compound & space group & system & theory & remark & result \\
\hline
Ta$_{5}$Sb & P-62m, No. 189 & - & DFT (PBEsol) & - & formation energy 0.2 eV per atom \\
RuGa$_{3}$ & P4$_{2}$/mnm, No. 136 & substitutional Si on the Ga site, Wyckoff site 8j, x = 0.35, y = 0.35, z = 0.27, optimal growth conditions for forming the defect & r²SCAN with HSE06 band edges & further charges may be stable & formation energy with Fermi level at valence band top (charge +1) -0.10 eV; formation energy with Fermi level at valence band top (charge 0) 0.69 eV \\
NaBe$_{2}$F$_{5}$ & C2, No. 5 & - & r2SCAN meta-GGA & - & formation energy -3.4 eV per atom \\
Sr$_{6}$Ga$_{2}$N & Fm-3m, No. 225 & - & r2SCAN meta-GGA & metallic, and in good metals electrons carry most of the heat & bulk over shear modulus 1.49; longitudinal sound speed 3.58 km/s; transverse sound speed 2.13 km/s; mean sound speed 2.36 km/s; Debye temperature 219 K; minimum lattice thermal conductivity 0.43 W/(m K) \\
Ac$_{2}$ZnCoO$_{6}$ & R-3, No. 148 & - & r²SCAN+U & - & distance to the next valence band of its spin 0.00 eV \\
Ba$_{6}$PdP$_{2}$ & C2/m, No. 12 & - & r²SCAN+rVV10 & - & electrons outside the atoms per formula unit 0.47 \\
lacunar spinel Nb$_{4}$GaS$_{8}$ & - & pressurized to 8 GPa & PBEsol+DMFT & - & largest lasting moment of a d shell in the paramagnet 0.147 μB; largest instantaneous moment of a d shell 1.674 μB; mass enhancement of the quasiparticles 1.129 \\
Mg2Ag5Al & Pbam & - & r2SCAN meta-GGA & - & unscreened plasma energy of free electrons 7.39 eV; least unscreened plasma energy over polarisations 7.04 eV; lowest plasmon 8.29 eV; plasmonic quality −ε1/ε2 at 633 nm 0.86; sunlight absorbed by an opaque piece 21 %; daylight through a 10 nm film 25 % \\